r²SCAN gives CaHfO3 (Imma) a shortest Hf–O bond length of 2.07 angstrom and a shortest Ca–O bond length of 2.32 angstrom. r²SCAN+rVV10 gives monoclinic C$_{13}$H$_{7}$F$_{4}$N (Pc, No. 7) a shortest C–H bond length of 1.08 angstrom, a shortest C–N bond length of 1.28 angstrom, a shortest C–F bond length of 1.34 angstrom and a shortest C–C bond length of 1.37 angstrom.